DFT results

compound & space group & theory & reflectance (450 nm) [%] & reflectance (550 nm) [%] & reflectance (633 nm) [%] & reflectance (650 nm) [%] \\
\hline
Y$_{3}$NbPd$_{12}$ & No. 123 & r2SCAN meta-GGA & 54 & 50 & 55 & 56 \\
Co$_{3}$Be$_{2}$Si & No. 164 & r2SCAN meta-GGA & 43 & 53 & 52 & 52 \\
Y$_{5}$ZnTe$_{4}$ & No. 87 & r2SCAN+rVV10 & 25 & 32 & 34 & 35 \\
TiRh$_{4}$Ga$_{3}$ & No. 123 & r2SCAN meta-GGA & 52 & 53 & 47 & 46 \\
Mg$_{6}$AuGa$_{5}$ & No. 65 & r2SCAN meta-GGA & 57 & 88 & 93 & 94 \\
IrSnBi & No. 216 & r2SCAN meta-GGA & 44 & 55 & 53 & 54 \\
Zr$_{3}$SiC$_{2}$ & No. 194 & r2SCAN meta-GGA & 46 & 53 & 52 & 53 \\
Mg$_{6}$CuIn$_{2}$ & No. 189 & r2SCAN meta-GGA & 80 & 79 & 81 & 81 \\
TiNbMoGa & P4mm & r2SCAN meta-GGA & 58 & 57 & 58 & 58 \\
Ba$_{2}$Cu$_{2}$In & No. 15 & r2SCAN meta-GGA & 45 & 59 & 65 & 66 \\
Hf$_{3}$CoCu$_{2}$Al$_{3}$ & No. 189 & r2SCAN meta-GGA & 50 & 49 & 55 & 56 \\
LaIrP & No. 109 & r2SCAN meta-GGA & 44 & 47 & 46 & 45 \\
CaPt$_{4}$Ge$_{12}$ & No. 204 & r2SCAN meta-GGA & 51 & 45 & 45 & 48 \\
Hf$_{4}$C$_{2}$SbS & No. 187 & r2SCAN meta-GGA & 44 & 50 & 57 & 58 \\
Y3ZrO & Pm-3m & r2SCAN meta-GGA & 49 & 49 & 54 & 53 \\
Zr$_{2}$CuSb & No. 11 & r2SCAN meta-GGA & 43 & 45 & 45 & 45 \\